Computed values

HSE06 + spin-orbit coupling gives electrons as charge carriers in double perovskite Ba2YSbO6 a peak thermoelectric power factor per relaxation time at room temperature for a thermopower magnitude of 100 μV/K or more of 2.6 ×10¹⁰ W/(m K² s) and a peak thermoelectric power factor per relaxation time at 600 K for a thermopower magnitude of 100 μV/K or more of 20 ×10¹⁰ W/(m K² s). MACE-MPA-0 (machine-learned potential) predicts that a neutral Mn-on-Co antisite (site 1 of 2) in MnCo3Al4 (P4/mmm, no. 123) (32 atoms per supercell, pure elements as reference) has a formation energy of 0.71 eV. r²SCAN predicts that LaPtAgAl5 (Imm2, no. 44) has a CIELAB lightness of 82, an a* coordinate in CIELAB color space of -2, a CIELAB b* of 0.00 and a CIELAB chroma of 2. r²SCAN+rVV10 gives AgOsCl2F6 (Cmmm, no. 65) a ΔE_f of -1.48 eV atom⁻¹. r²SCAN predicts that Eu3TaO6 (R-3) has a Fermi-level density of states of 1.15 per eV per atom. r²SCAN predicts that La2Ru3Ge3 (P4/nmm) has a volumetric mass density of 8.27 g cm⁻³, a cohesive energy of the solid of 5.54 eV atom⁻¹ and a DOS at E_F of 0.48 per eV per atom. r²SCAN + spin-orbit coupling predicts that SrLaNi10 (Pmmm, no. 47) has a magneto-crystalline anisotropy energy density K_MCA of 0.47 MJ/m³, an E_MCA of 0.049 meV per magnetic atom, a magnetocrystalline anisotropy field μ₀H_A of 4.0 T, a hardness parameter κ of 2.64, a theoretical maximum energy product of 17 kJ/m³ and a μ₀M_spin of 0.29 T. r²SCAN gives a (001)-oriented surface of MnPt4Zn3 (I4/mmm, no. 139) (outermost layer a half layer of Zn, subsurface 2 Pt) a magnetic moment within the atomic spheres of the uppermost Mn atoms of 4.03 Bohr magnetons.